Computed values

Hf2RhPt (No. 63)
functional: r²SCAN
electronic density of states N(E_F) with SO coupling: 0.42 per eV per atom
E_coh (SOC): 6.68 eV/atom

Y3NpS4 (No. 166)
functional: r²SCAN
electronic density of states N(E_F) with SO coupling: 0.47 per eV per atom

Pt2PdAl (No. 69)
functional: r²SCAN
electronic density of states N(E_F) with SO coupling: 0.55 per eV per atom

Pt5Cu2Ge (No. 55)
functional: r²SCAN
electronic density of states N(E_F) with SO coupling: 0.61 per eV per atom